First-principles data

We ran LDA on Sr₂ScNbO₆ in Amm2 and found that its volume of the conventional unit cell is 257.7 Å³ and its number of formula units Z is 2.
When SrPd₂AsH in Cmcm is calculated with r2SCAN, the unit cell volume (Z = 4) is 333.2 Å³ and the volume per atom is 16.66 Å³.
When MgAg₂ in Fd-3m is calculated with PET-MAD-S 1.6 (machine-learned potential), the unit cell volume is 465.7 Å³, the number of formula units Z is 8 and the volume per atom is 19.40 Å³.
When YScN₂ in P-4m2 is calculated with PBEsol, the conventional cell volume (4 atoms) is 63.66 Å³.
When Ga₅AlP₆ in Cm is calculated with GFN1-xTB (tight binding), the unit cell volume (24 atoms) is 535.6 Å³.
When TiNi₃SiGe in P-6m2 is calculated with r2SCAN, the unit cell volume is 74.63 Å³, the number of formula units Z is 1 and the volume per atom is 12.44 Å³.
We ran HSEsol on ScIn₃₁Te₃₂S₁₆ in Cm and found that its cell volume is 5173 Å³ and its number of atoms in the cell is 160.
When Ba₂TiPbO₆ in Fm-3m is calculated with SevenNet-0 (machine-learned potential), the volume of the unit cell (Z = 4) is 587.2 Å³.
We ran PET-OMat-S (machine-learned potential) on In₄AlGaN₆ in Cm and found that its cell volume is 342.7 Å³ and its number of formula units Z is 2.
We ran r2SCAN on Zr₃V₃N in Fd-3m and found that its cell volume V is 1808 Å³ and its number of formula units Z is 16.
When Ca₅LaCo₆N₆ in P2₁/m is calculated with r2SCAN, the unit-cell volume (Z = 2) is 547.9 Å³.
We ran r2SCAN on CuAu₂TaTe₄ in P-42c and found that its unit cell volume is 469.8 Å³ and its number of formula units Z is 2.
When half-Heusler MgCuSb is calculated with r2SCAN, the conventional cell volume is 236.8 Å³ and the number of formula units Z is 4.
When Au3CuCl4 in I-42m is calculated with PET-OMat-S (machine-learned potential), the unit-cell volume (Z = 2) is 402.9 Å³.
When Sr₂ZrTiO₆ in Pmm2 is calculated with r2SCAN, the conventional cell volume is 132.7 Å³, the number of formula units Z is 1 and the volume per atom is 13.27 Å³.
When AuInSn in P4₂/mmc is calculated with PET-MAD-S 1.6 (machine-learned potential), the unit cell volume is 147.6 Å³, the number of formula units Z is 2 and the volume per atom is 24.59 Å³.